AuMgP (P4/nmm, no. 129) by PET-OMAD-S (machine-learned potential) -> conventional cell volume 105.5 Å³, number of formula units Z 2
AlNbRh2 (Fm-3m, no. 225) by r2SCAN+rVV10 -> conventional cell volume (Z = 4) 237.2 Å³, volume per atom 14.83 Å³
AuIn2Pd (P-3m1, no. 164) by DFT-PBEsol -> conventional cell volume (Z = 1) 83.28 Å³
Zr2Pd2InAs (I-42d) by DFT (LDA) -> conventional cell volume 469.3 Å³, number of atoms in the cell 24
NiSi2Y (R-3m, no. 166) by OFR2 -> conventional cell volume (hexagonal axes, Z = 3) 194.6 Å³, volume per atom 16.22 Å³
SnO2 (tin dioxide) (C222_1, no. 20) by PET-OMat-S (machine-learned potential) -> conventional cell volume 559.3 Å³, number of atoms in the cell 24
Hf2S3Se5Sn2 (Pm, no. 6) by r2SCAN+D3(BJ) -> conventional cell volume 297.9 Å³, number of formula units Z 1
AlCoSb2Se6 (Pmc2_1, no. 26) by r2SCAN+rVV10 -> conventional cell volume (20 atoms) 456.2 Å³, volume per atom 22.81 Å³
Ba2O6RuV (P4/mmm, no. 123) by PET-OMat-S (machine-learned potential) -> conventional cell volume (10 atoms) 130.4 Å³
Ac2CoO6Zn (R-3, no. 148) by r2SCAN+U -> conventional cell volume (hexagonal axes, Z = 3) 363.0 Å³, volume per atom 12.10 Å³
FeTeI7 (R3m) by DFT-PBE -> conventional cell volume (hexagonal axes) 1425 Å³, number of formula units Z 3
TiCoPtAl (Pmmm) by DFT (r2SCAN) -> conventional cell volume (Z = 1) 54.73 Å³
O6Os2Ra (R3, no. 146) by DFT (r2SCAN) -> conventional cell volume (hexagonal axes) 1238 Å³, number of atoms in the cell 81
AsGa3P2 (P3m1, no. 156) by GFN1-xTB (tight binding) -> conventional cell volume (Z = 1) 137.8 Å³, volume per atom 22.96 Å³
ordered HgSe0.5Te0.5 (P3m1, no. 156) by Stillinger-Weber (force field) -> conventional cell volume (4 atoms) 123.3 Å³
PbF4 (lead tetrafluoride) (I4_1/amd, no. 141) by SevenNet-0 (machine-learned potential) (remark: doubtful: it relaxed to a cell whose proportions differ from the given one's by over 8%) -> conventional cell volume 295.0 Å³, number of atoms in the cell 20, volume per atom 14.75 Å³
Am2CsCuSe4 (Cmcm, no. 63) by r2SCAN+rVV10 -> conventional cell volume (32 atoms) 896.3 Å³
Ge3Ni2Ru (P4/mmm, no. 123) by DFT (r2SCAN) -> conventional cell volume 77.83 Å³, number of formula units Z 1
AsGdO2S (Cm, no. 8) by DFT-PBEsol -> conventional cell volume 342.1 Å³, number of atoms in the cell 20, volume per atom 17.11 Å³
Ca3Ga2As4 (C2/c) by MACE-MPA-0 (machine-learned potential) -> conventional cell volume (Z = 4) 895.6 Å³
Ba2O6SeZn (Fm-3m, no. 225) by SevenNet-0 (machine-learned potential) -> conventional cell volume 531.9 Å³, number of formula units Z 4
AlTi2 (P-62m, no. 189) by DFT (LDA) -> conventional cell volume (6 atoms) 95.03 Å³, volume per atom 15.84 Å³
Ge3SSn2Te4 (Cm, no. 8) by DFT (r2SCAN) -> conventional cell volume 598.2 Å³, number of formula units Z 2, volume per atom 29.91 Å³
Ag2S (Fm-3m) by DFT-PBE -> conventional cell volume 243.0 Å³, number of atoms in the cell 12, volume per atom 20.25 Å³
Ti6AuSn (Pm-3) by DFT (r2SCAN) -> conventional cell volume 136.9 Å³, number of atoms in the cell 8
AgCuIn2S4 (I-42m, no. 121) by DFT (r2SCAN) -> conventional cell volume 364.5 Å³, number of formula units Z 2
BGaSb2 (P-4m2, no. 115) by PET-OMAD-S+D3(BJ) (machine-learned potential) -> conventional cell volume 88.19 Å³, number of atoms in the cell 4
Nb2PtAl (F-43m) by DFT (r2SCAN) -> conventional cell volume 263.0 Å³, number of formula units Z 4
MgO28Ta8Zn7 (C2, no. 5) by r2SCANh -> conventional cell volume 1124 Å³, number of formula units Z 2
S3Sc6Se2Te (C2, no. 5) by DFT-PBEsol -> conventional cell volume 460.3 Å³, number of formula units Z 2, volume per atom 19.18 Å³
La3S4 (Cmmm, no. 65) by PET-MAD-S 1.6 (machine-learned potential) -> conventional cell volume 413.4 Å³, number of atoms in the cell 14
CoNi6PtSi8 (Pm, no. 6) by DFT-PBEsol -> conventional cell volume (Z = 1) 194.4 Å³, volume per atom 12.15 Å³